CaCu4Zn4 (space group No. 87); DFT-r2SCAN; unit cell volume (18 atoms) 292.3 Å³
strontium nitride iodide (Sr2NI) (space group No. 166); DFT-r2SCAN; unit cell volume (hexagonal axes) 324.6 Å³; number of atoms in the cell 12; volume per atom 27.05 Å³
Sn6TeSe3S2 (space group No. 12); r2SCAN+rVV10; unit cell volume 652.3 Å³; number of atoms in the cell 24
TiPtSi (space group F-43m); PET-OMat-S (machine-learned potential); unit cell volume 204.9 Å³; number of formula units Z 4